monoclinic Ba1 O8 P2 Pd1 (C2/m) was studied in r2SCAN, where its formation energy from the elements equals -2.17 eV atom⁻¹.

Within r2SCAN, orthorhombic La2 Pd1 Pt2 Sn3 Y1 (Amm2) is found to have a ρλ product along the least favorable axis of 50.5 ×10⁻¹⁶ Ω m².

Within r2SCAN, cubic Al4 Ba3 Cu4 (I-43m) (remark: elastically unstable) is found to have a mass per unit volume of 4.99 g cm⁻³.

K4Fe2O5 (P21/c) was studied in r²SCAN+U and HSE06, where its static dielectric constant κ equals 8.6.